Simulation summary

amorphous Al0.63Hf0.16Zr0.16Si0.05O1.69 was studied in r2SCAN with HSE06's shift (remark: a learned potential made the glass), where its calculated optical band gap Eg from the Tauc plot equals 5.677 eV and its n(633 nm) equals 1.837.